DFT results

Compound; Space group; Functional; Result
PdSe2; Pa-3; r2SCAN; "mean Bader basin volume (Pd) 17.2 Å³; mean Bader basin volume (Se) 21.7 Å³"
CaZr(AsO4)2; I-4m2; r2SCAN; calculated least direct gap 4.51 eV
tetragonal Au2Cd4K; #139; r2SCAN; net magnetic moment 0.00 μB per atom
Ba3As14(010) deposited on SnO2(110); -; r2SCAN+rVV10 with HSE06 band edges; "valence offset (film less substrate) 2.33 eV; conduction offset (film less substrate) 1.23 eV"